Simulation summary

## K2NaAlF6 in Fm-3m
r2SCAN+U results
unit-cell volume: 528.4 Å³
number of formula units Z: 4